Simulation summary

Task: estimate the HSE06 result for the (110) facet of Zn2Ge3O8 [P4332, no. 212] (terminated by half a plane of Ge4O4 over 2 O, from the bulk band edges).
Answer: surface ionization potential 8.51 eV

Task: estimate the HSE06 result for the (100) surface of Mg2CdZn2Te5 [I-4m2] (ending in Mg2CdZn2Te5 over Mg2CdZn2Te5, from the bulk band edges).
Answer: surface ionization potential 5.88 eV

Task: estimate the r2SCAN result for the (110) facet of InGa2Sb3 [Cmc21, no. 36] (8.6 Å thick film).
Answer: surface ionization potential 4.92 eV

Task: estimate the r2SCAN result for the (20-1) facet of LiDyP4O12 [C2/c, no. 15] (terminated by O over O and P, from the bulk band edges) (remark: 4f levels left out).
Answer: surface ionization potential 10.23 eV

Task: estimate the HSE06 result for the (11-20) facet of In2(CN2)3 [R-3c, no. 167] (terminated by CN4 over 2 C, from the bulk band edges).
Answer: surface ionization potential 7.77 eV

Q: What does r2SCAN+rVV10 give for the (100) facet of Sb2Te3 [Pnma, no. 62]?
A: The surface ionization potential is 4.85 eV.

Q: What does r2SCAN give for the (111) facet of SrCu2O3 [Cmmm, no. 65] (terminated by O over Cu, from the bulk band edges)?
A: The surface ionization potential is 4.71 eV.

Q: What does r2SCAN give for the (010) facet of LiSiON [Pca21, no. 29]?
A: The surface ionization potential is 5.89 eV.

Q: What does HSE06 give for the (100) facet of Sr(NO3)2 [Pa-3, no. 205] (terminated by 2 O over N, O, Sr, O, N and O, from the bulk band edges)?
A: The surface ionization potential is 9.64 eV.

Q: What does r2SCAN give for the (110) facet of pyrochlore Sm2Ti2O7 (remark: 4f levels left out)?
A: The surface ionization potential is 5.81 eV.

Q: What does r2SCAN give for the (10-10) surface of ZnO [P63mc] (ending in ZnO over Zn2O2, from the bulk band edges)?
A: The surface ionization potential is 6.02 eV.
In experiments on ZnO (zincite, P63mc), the surface ionisation energy is 7.8 eV (film, nanostructure, nanocrystalline coating, surface not cleaned in vacuum, XPS valence band edge).

Task: estimate the r2SCAN+rVV10 result for the (010) facet of ScGaS3 [Cmc21, no. 36].
Answer: surface ionization potential 6.90 eV

Q: What does r2SCAN+rVV10 give for the (121) facet of YAlS3 [Pnma, no. 62]?
A: The surface ionization potential is 6.23 eV.

Task: estimate the HSE06 result for the (110) surface of Ga4Sb3As [I-42m] (ending in Ga2SbAs over Ga, from the bulk band edges).
Answer: surface ionization potential 4.85 eV

Task: estimate the HSE06 result for the (100) facet of K2PdS2 [Immm, no. 71] (7.2 Å thick film).
Answer: surface ionization potential 3.19 eV

Task: estimate the r2SCAN+rVV10 result for the (-111) facet of C13H10CdFNO5 [P-1, no. 2] (terminated by O (out of C2O2) over CHO (out of C2H5O2F), CH4OF (out of C2H5O2F), C2O (out of C2O2) and 2 C, from the bulk band edges).
Answer: surface ionization potential 7.17 eV

Task: estimate the HSE06 result for the (110) facet of FrGaSSe [P-1, no. 2] (10.6 Å thick film).
Answer: surface ionization potential 5.59 eV

Q: What does r2SCAN give for a 2D sheet of AlSe (isotropic in-plane strain of +2%)?
A: The ionization potential is 5.94 eV.

Q: What does r2SCAN give for the (100) facet of Ag2CdSnSe2S2 [C2, no. 5]?
A: The surface ionization potential is 5.43 eV.

Q: What does r2SCAN give for the (010) facet of β-Zn2P2O7 [C2/m, no. 12] (terminated by Zn over 2 O, from the bulk band edges)?
A: The surface ionization potential is 7.17 eV.

Task: estimate the r2SCAN result for the (10-10) facet of YScO3 [P63/mmc, no. 194] (terminated by ScO2 over Y2O2, from the bulk band edges).
Answer: surface ionization potential 5.77 eV

Task: estimate the HISS result for the (001) surface of CaMgS2 [Cmcm] (8.2 Å film).
Answer: surface ionization potential 6.14 eV

Task: estimate the r2SCAN+rVV10 result for the (011) facet of Cs3(SeH)Se [P21/c, no. 14].
Answer: surface ionization potential 2.81 eV

Task: estimate the r2SCAN result for the (011) facet of CsUO2(SeO3)Cl [P21/c, no. 14] (terminated by Cl over O, from the bulk band edges).
Answer: surface ionization potential 7.33 eV